Calculations on Y₃IrAl₃Si₂ in P6̄2m with DFT-r2SCAN yield a unit cell volume (Z = 1) of 174.0 Å³ and a volume per atom of 19.33 Å³.
Calculations on MgSnO₃ in R32 with rigid-ion Morse (force field) yield a volume of the unit cell (hexagonal axes, Z = 6) of 340.7 Å³.
With DFT-r2SCAN, we obtain for Hf₂RhHg₃ in P4mm a volume of the conventional unit cell (Z = 1) of 119.6 Å³.
Calculations on La₂Y₄LiAg₅ in I4/mmm with DFT-r2SCAN yield a unit cell volume of 605.4 Å³ and a number of formula units Z of 2.
Calculations on Ti₃VSi₈ in Amm2 with DFT-r2SCAN yield a unit cell volume of 332.2 Å³, a number of formula units Z of 2 and a volume per atom of 13.84 Å³.
Calculations on CaLa₂TiO₆ in C2/m with MACE-MPA-0 (machine-learned potential) yield a volume of the unit cell (20 atoms) of 277.2 Å³.
With r²SCAN+D4, we obtain for In₂C₃N₆ in C2/m a cell volume V of 252.5 Å³ and a number of formula units Z of 2.
Calculations on GeSiO3 in R-3 with HSE06+D3 yield a unit cell volume (hexagonal axes) of 369.3 Å³, a number of formula units Z of 6 and a volume per atom of 12.31 Å³.
Calculations on VNi₂Zn in P4/mmm with PET-OMat-S (machine-learned potential) yield a conventional cell volume of 47.86 Å³, a number of formula units Z of 1 and a volume per atom of 11.96 Å³.
Calculations on Ti4Ag3AuCd8 in I4/mmm with MACE-MPA-0 (machine-learned potential) yield a unit cell volume (Z = 2) of 617.6 Å³.
Calculations on orthorhombic ZnGeN₂ with DFT-PBEsol yield a unit-cell volume (16 atoms) of 182.2 Å³ and a volume per atom of 11.38 Å³.
With DFT-PBEsol, we obtain for δ′-Ti₂N in I4₁/amd a cell volume of 147.9 Å³ and a number of atoms in the cell of 12.
With DFT-PBE, we obtain for Cs₈Sb₂O₉ in P1̄ a cell volume of 537.7 Å³ and a number of atoms in the cell of 19.
With SevenNet-l3i5+D3(BJ) (machine-learned potential), we obtain for CdMg₃S₃Se in Pmm2 a unit cell volume of 190.7 Å³ and a number of atoms in the cell of 8.
Calculations on SrCa3Pd in P4/mmm with DFT-PBEsol yield a conventional cell volume (5 atoms) of 187.0 Å³ and a volume per atom of 37.41 Å³.
With DFT (LDA), we obtain for elpasolite Cs₂NaYBr₆ in Fm3̄m a volume of the conventional unit cell of 1317 Å³ and a number of formula units Z of 4.
With DFT-HSE06, we obtain for cubic PbTiO₃ a cell volume (5 atoms) of 60.35 Å³.
Calculations on RuWO₅ in Amm2 with DFT-PBEsol yield a cell volume of 178.7 Å³ and a number of atoms in the cell of 14.
Calculations on Ag₄In in Pnma with DFT-r2SCAN yield a conventional cell volume (Z = 4) of 362.0 Å³ and a volume per atom of 18.10 Å³.
Calculations on HgSnSTe in I4̄m2 with PET-OMat-S (machine-learned potential) yield a unit cell volume of 436.5 Å³ and a number of atoms in the cell of 16.
With DFT-r2SCAN, we obtain for ScNi₃Si₂ in C2/m a volume of the conventional unit cell of 467.6 Å³ and a number of formula units Z of 6.
With DFT-HSE06, we obtain for Sr₂Ca(BO₃)₂ in C2/m a cell volume V of 277.4 Å³ and a number of formula units Z of 2.
Calculations on Ti2V3Pd in R-3m with MACE-MPA-0 (machine-learned potential) yield a unit cell volume (hexagonal axes, Z = 3) of 272.2 Å³ and a volume per atom of 15.12 Å³.
Calculations on LaPd in Cmcm with vdW-DF2 yield a volume of the conventional unit cell (Z = 4) of 226.6 Å³.
With PET-OMAD-S (machine-learned potential), we obtain for TaNbCN in R3m a unit cell volume (hexagonal axes) of 129.7 Å³ and a number of formula units Z of 3.
Calculations on NaCoAs in P4/nmm with DFT-r2SCAN yield a cell volume of 104.6 Å³ and a number of formula units Z of 2.
Calculations on NaLa₂CoO₆ in P2₁/c with DFT-r2SCAN yield a unit cell volume of 247.4 Å³ and a number of atoms in the cell of 20.
With DFT (LDA), we obtain for Hf₂PtNiSi₂ in R3m a volume of the unit cell (hexagonal axes, Z = 3) of 300.7 Å³.
With MS-PBEl, we obtain for Ni₂In in Fd3̄m a cell volume (Z = 8) of 325.6 Å³.
Calculations on K₂Pt₂Ge in Immm with DFT-r2SCAN yield a cell volume (10 atoms) of 242.8 Å³.
With DFT-HSE06, we obtain for Y₆MoO₁₂ in R3̄ a unit cell volume (hexagonal axes) of 762.7 Å³, a number of atoms in the cell of 57 and a volume per atom of 13.38 Å³.
With DFT-r2SCAN, we obtain for Y₄In₂O₉ in P2₁/c a volume of the conventional unit cell of 883.2 Å³ and a number of formula units Z of 4.